{"formula": "Ti3MgN4", "sg": "Cmmm", "case": "neutral missing Ti atom, Wyck. 4f, frac. coords [0.25, 0.25, 0.5], Ti-rich regime", "xc": "r²SCAN", "E_form [eV]": 4.0}
{"formula": "Ga2Sr3As4", "sg": "C2/c", "case": "neutral missing As atom (site 2 of 2), 36-atom cell, chemical potentials of the pure elements", "xc": "HSE06", "remark": "doubtful: it includes the strain energy of another functional's geometry", "E_form [eV]": 2.6}
{"formula": "Ga3In3Se5Te", "sg": "P3m1", "case": "neutral missing Ga atom (site 1 of 3), 48-atom cell, chemical potentials of the pure elements", "xc": "GAM", "remark": "doubtful: it includes the strain energy of another functional's geometry", "E_form [eV]": 1.7}
{"formula": "PtLa4", "sg": "I4/m", "case": "neutral interstitial La, supercell of 25 atoms, under platinum-rich conditions", "xc": "r²SCAN", "E_form [eV]": 0.8}
{"formula": "Sn2Al3CoLa3", "sg": "P31m", "case": "neutral missing La atom, 27-atom cell, chemical potentials of the pure elements", "xc": "PBEsol", "E_form [eV]": 3.4}
{"formula": "rock-salt tin arsenide", "case": "neutral missing Sn atom, tin chemical potential at its upper limit", "xc": "r²SCAN", "E_form [eV]": 1.0}
{"formula": "Ni3Mg2As", "sg": "R-3m", "case": "neutral As antisite on the Ni site, 24-atom cell, chemical potentials of the pure elements", "xc": "PBEsol", "E_form [eV]": 1.1}
{"formula": "In2AlBSb4", "sg": "P1", "case": "neutral In vacancy (site 1 of 2), 32-atom cell, from the pure elements", "xc": "r²SCAN", "E_form [eV]": 1.5}
{"formula": "ScSbO4", "sg": "I4_1md", "case": "neutral Sc antisite on the Sb site, 24-atom cell, chemical potentials of the pure elements", "xc": "BLYP", "remark": "doubtful: it includes the strain energy of another functional's geometry", "E_form [eV]": -2.5}
{"formula": "GaNa5Ge2", "sg": "P2_1/m", "case": "neutral Ga antisite on the Na site (12-fold site), 32-atom cell, chemical potentials of the pure elements", "xc": "r²SCAN", "E_form [eV]": 1.0}
{"formula": "NaBiSe2", "sg": "R-3m", "case": "neutral Se vacancy, Se-rich", "xc": "r2SCANh", "E_form [eV]": 2.4}
{"formula": "ordered Ge0.5Si2Sn0.5C2", "sg": "I-4", "case": "neutral Si antisite on the Sn site, 40-atom cell, chemical potentials of the pure elements", "xc": "PBEsol", "E_form [eV]": -1.0}
{"formula": "Pt8Ba2As", "sg": "Cm", "case": "neutral missing Ba atom, 33-atom cell, chemical potentials of the pure elements", "xc": "SG4", "remark": "doubtful: it includes the strain energy of another functional's geometry", "E_form [eV]": 5.2}
{"formula": "AlBa3Sb3", "sg": "Cmce", "case": "neutral missing Al atom, aluminum chemical potential at its upper limit", "xc": "r2SCAN+rVV10", "E_form [eV]": 2.4}
{"formula": "Ga7Ni5Sc", "sg": "C2", "case": "neutral missing Ni atom (next to 6 Ga and 4 Ni), 26-atom cell, chemical potentials of the pure elements", "xc": "LDA", "remark": "doubtful: it includes the strain energy of another functional's geometry", "E_form [eV]": 1.6}
{"formula": "VCa2N3", "sg": "Cmc2_1", "case": "neutral interstitial N, 36-atom cell, chemical potentials of the pure elements", "xc": "HSE06", "E_form [eV]": 1.9}
{"formula": "InGa2Al3P6", "sg": "P3m1", "case": "neutral Ga-on-P antisite (next to 4 Ga), 48-atom cell, from the pure elements", "xc": "HSE06", "remark": "doubtful: it includes the strain energy of another functional's geometry", "E_form [eV]": 2.8}
{"formula": "AgBSe2", "sg": "I-42d", "case": "neutral missing Ag atom, silver chemical potential at its upper limit", "xc": "r²SCAN", "E_form [eV]": 0.2}
{"formula": "AlFeNaH6", "sg": "P312", "case": "neutral Al antisite on the Fe site, 72-atom cell, chemical potentials of the pure elements", "xc": "r2SCAN+rVV10", "remark": "doubtful: it includes the strain energy of another functional's geometry", "E_form [eV]": 1.0}
{"formula": "CuZn2WO6", "sg": "P1", "case": "neutral O vacancy (site 5 of 6), 30-atom cell, from the pure elements", "xc": "r2SCAN+rVV10", "remark": "doubtful: it includes the strain energy of another functional's geometry", "E_form [eV]": 3.7}
{"formula": "MnTiTe4", "sg": "P-3m1", "case": "neutral missing Mn atom, 24-atom cell, chemical potentials of the pure elements", "xc": "LDA", "remark": "doubtful: it includes the strain energy of another functional's geometry", "E_form [eV]": 1.3}
{"formula": "AlSc2YC", "sg": "P4/mmm", "case": "neutral Y antisite on the Al site, 30-atom cell, chemical potentials of the pure elements", "xc": "r2SCAN+SOC", "E_form [eV]": 3.7}
{"formula": "Ga2CuRh2MnTi2", "sg": "P-4m2", "case": "neutral Mn antisite on the Ga site, 32-atom cell, chemical potentials of the pure elements", "xc": "PET-OMat-S (machine-learned potential)", "E_form [eV]": 1.2}
{"formula": "ScHf2B6", "sg": "P-31m", "case": "neutral B vacancy, 27-atom cell, from the pure elements", "xc": "PBEsol", "E_form [eV]": 4.1}
{"formula": "Nb2(PO4)3", "sg": "C2/c", "case": "neutral O vacancy, site 8f at 0.07 0.43 0.92, O-rich", "xc": "r²SCAN", "E_form [eV]": 4.5}